Simulation summary

According to DFT-r2SCAN, Y3Ag4Ga4 [Immm] has a Ga 4p PDOS per atom integrated over occupied states of 2.5 and a DOS-weighted average of E − E$_{F}$ over occupied Ga 4p states of -2.43 eV.
At the DFT-r2SCAN level, orthorhombic Co$_{3}$Pt [Pmmm] shows a volume-normalised absorption cross-section of a small spherical particle in water over 400–700 nm of 13 μm²/μm³ and a volume-normalised absorption cross-section of a small spherical particle in water over 700–1350 nm of 3.3 μm²/μm³.
According to r2SCAN+rVV10, triclinic C$_{11}$H$_{7}$AuIN [P$\bar{1}$] has a N-site V$_{zz}$ of -1.28 ×10²¹ V/m², an absolute value of the nuclear quadrupole coupling constant of nitrogen of 0.632 MHz, a highest nuclear quadrupole resonance frequency of nitrogen of 0.621 MHz, an I-site V$_{zz}$ of 50.6 ×10²¹ V/m² and an asymmetry parameter of the electric field gradient at I of 0.09.
According to DFT-r2SCAN, tetragonal Sc$_{2}$Co$_{5}$InB$_{2}$ [P4/mbm] has a μ$_{0M}$ of 0.021 T and a spin polarization at the Fermi level of -2 %.